Computed values

- Hf$_2$NbTe$_6$ [No. 12]: r2SCAN+D3(BJ) cell volume V (18 atoms) 539.7 Å³